DFT results

Calculations on SnSe3 [P4/mmm] with HSE06 hybrid DFT yield a unit-cell volume (4 atoms) of 96.28 Å³. Calculations on RbIO4 [I41/a, no. 88] with r2SCAN meta-GGA yield a volume of the unit cell of 457.2 Å³ and a number of atoms in the cell of 24. Calculations on Ag2CuSiTe4 [I-42m, no. 121] with HSE06 hybrid DFT yield a unit cell volume of 462.4 Å³ and a number of atoms in the cell of 16. Calculations on Cs2SrCaF6 [P4/mmm, no. 123] with r2SCAN meta-GGA yield a unit cell volume of 200.5 Å³ and a number of formula units Z of 1. With DFT (PBE), we obtain for K2AuAs [Cmcm] a conventional cell volume (Z = 4) of 493.0 Å³ and a volume per atom of 30.81 Å³. With r2SCAN meta-GGA, we obtain for Mn2Co2GeSi [Pmc21, no. 26] a cell volume of 149.9 Å³ and a number of formula units Z of 2. With PET-OMAD-S (machine-learned potential), we obtain for rock-salt GaAs a cell volume of 149.4 Å³ and a number of atoms in the cell of 8. With DFT (PBE), we obtain for GaBP2 [R3m, no. 160] a volume of the conventional unit cell (hexagonal axes, Z = 3) of 193.0 Å³ and a volume per atom of 16.09 Å³. Calculations on Zr6NiZn [Pm-3, no. 200] with DFT (PBE) yield a cell volume V of 161.9 Å³, a number of atoms in the cell of 8 and a volume per atom of 20.24 Å³. Calculations on Mg3Zn2O5 [R-3m, no. 166] with r2SCAN meta-GGA yield a volume of the unit cell (hexagonal axes) of 283.2 Å³ and a number of formula units Z of 3. Calculations on RbPbInP2 [P-4m2, no. 115] with PBE+D3 yield a cell volume of 183.1 Å³, a number of formula units Z of 1 and a volume per atom of 36.62 Å³. With PET-OMat-S (machine-learned potential), we obtain for In5GaAs6 [P31m, no. 157] a conventional cell volume of 343.4 Å³ and a number of atoms in the cell of 12. With r2SCAN+rVV10, we obtain for BaSe2S [P-421m, no. 113] a cell volume (Z = 2) of 219.2 Å³. With HSE06 hybrid DFT, we obtain for Ca2CdSb2 [Pnma] a volume of the unit cell (Z = 4) of 600.9 Å³. Calculations on ThRe2SiC [Cmcm] with r2SCAN meta-GGA yield a volume of the unit cell of 324.2 Å³ and a number of atoms in the cell of 20. With r2SCAN meta-GGA, we obtain for PuZrN2Te [P21/m, no. 11] a unit cell volume of 195.7 Å³, a number of atoms in the cell of 10 and a volume per atom of 19.57 Å³.